Computed values

At the r²SCAN level, Ag2CoSnS4 [I-42m] shows a magnetic moment of 0.00 μB per formula unit.
At the r2SCAN+rVV10 level, monoclinic CaZnSb2 [P2_1/m] shows a total spin moment per formula unit of 0.00 μB.
According to r²SCAN, cubic Tm3PbB [Pm-3m] (remark: another spin order may be lower) has a net magnetic moment of 5.52 μB/formula unit.
According to AM05, tetragonal BaCoO2H [P4/mmm] (remark: another spin order may be lower) has a net moment of 2.03 μB per formula unit.
At the r²SCAN level, trigonal V2STe3 [P-3m1] (remark: another spin order may be lower) shows a total magnetic moment per formula unit of 2.00 μB.
According to r²SCAN, orthorhombic Ca2Cd3Sn6 [Cmcm] has a magnetic moment of 0.00 μB per formula unit.
At the r²SCAN level, orthorhombic Tm3Co2Si7 [Cmmm] (remark: 4f moments left out) shows a net moment of 0.00 μB per formula unit.
At the r2SCAN+U+rVV10 level, orthorhombic ZnNi2O3(O2) [Pmmn] shows a net moment of 0.00 μB/formula unit.
According to r²SCAN, tetragonal YAu3O6 [I4_1/a] has a magnetic moment of 0.00 μB/formula unit.
According to BLYP, AlB2-type chromium diboride (remark: in its own antiferromagnetic order) has a total spin moment of 0.00 μB/formula unit.
At the r2SCAN+U+rVV10 level, monoclinic Fe2O3·2H2O [C2] shows a net moment of 0.00 μB/formula unit.
According to GGA-PBEsol, tetragonal Sc3MnIn2 [P4/mmm] (remark: another spin order may be lower) has a net moment of 0.89 μB/formula unit.